Simulation summary

With DFT-r2SCAN, we obtain for Mg7Rh3 [C2/m] a width of the hyperbolic region of 0.00 eV and a ⟨ε2^inter⟩ (800–2500 nm) of 28.
With DFT-r2SCAN, we obtain for Ti3SnN2 [P6_3/mmc] a width of the hyperbolic region of 0.00 eV and a ⟨ε2^inter⟩ (800–2500 nm) of 54.
With DFT-r2SCAN, we obtain for Pd2AuAl3 [P4/mmm] a width of the hyperbolic region of 0.00 eV and a ⟨ε2^inter⟩ (800–2500 nm) of 8.8.
With DFT-r2SCAN, we obtain for Sc6Rh5Al7 [P6_3/mcm] a width of the hyperbolic region of 0.00 eV and a ⟨ε2^inter⟩ (800–2500 nm) of 45.
Calculations on Y2MgIn9 [P4/mmm] with DFT-r2SCAN yield a width of the hyperbolic region of 0.00 eV and a ⟨ε2^inter⟩ (800–2500 nm) of 63.
Calculations on Sc3Mg4Al [Immm] with DFT-r2SCAN yield a width of the hyperbolic region of 0.00 eV and a ⟨ε2^inter⟩ (800–2500 nm) of 40.
With DFT-r2SCAN, we obtain for YPd2Zn10 [Fmmm] a width of the hyperbolic region of 0.00 eV and a ⟨ε2^inter⟩ (800–2500 nm) of 56.
Calculations on Cu4AuAl [C2/m] with DFT-r2SCAN yield a width of the hyperbolic region of 0.00 eV and a ⟨ε2^inter⟩ (800–2500 nm) of 22.